## alpha-CuMoO4 in P-1, triclinic, temperature: 300
HSE06 results
proportion of heat-carrying phonon scattering due to 4-phonon interactions at 300 K (Peierls-Boltzmann equation, HSE06 hybrid functional): 23.7 %
phonon mean-free-path at a normalised accumulated thermal conductivity of 0.5 at 300 K (Peierls–Boltzmann equation, HSE06): 14.7 nm